Computed values

We ran DFT-PBEsol on the (10-12) facet of trigonal Zr9O2N4 [P-3c1] and found that its workfunction is 3.07 eV. When the (112) facet of tetragonal NaHg2In2 [I4/mmm] is calculated with DFT-r2SCAN, the workfunction is 3.72 eV.